compound	space group	method	DMC cohesive energy [eV atom⁻¹]	experimental value
Li$_2$BaTe$_2$	#139	diffusion Monte Carlo on cohesion (with LDA's fixed nodes)	3.59	-
Si	-	diffusion Monte Carlo on cohesion (with LDA's fixed nodes)	4.64	cohesive energy = 446 kJ/mol (enthalpy of atomisation at 298 K)
bcc SF$_6$	#229	diffusion Monte Carlo on cohesion (with LDA's fixed nodes)	3.00	-
SbO(PO4)	C2/c	diffusion Monte Carlo on cohesion (with LDA's fixed nodes)	4.86	-
h-BN	P63/mmc	diffusion Monte Carlo on cohesion (with LDA's fixed nodes)	6.85	cohesive energy = 6.6 eV per atom (hexagonal)
normal spinel MgAl$_2$O$_4$	-	diffusion Monte Carlo on cohesion (with LDA's fixed nodes)	6.11	cohesive energy = 6.101 eV per atom
PH$_4$Br	#129	diffusion Monte Carlo on cohesion (with LDA's fixed nodes)	2.60	-